DFT results

Compound	Space group	Functional	Average Bader volume per Zr atom [Å3]	Average Bader volume per Ir atom [Å3]	Average Bader volume per Pd atom [Å3]
Zr2IrPd	Amm2	DFT (r2SCAN)	13.7	24.9	21.9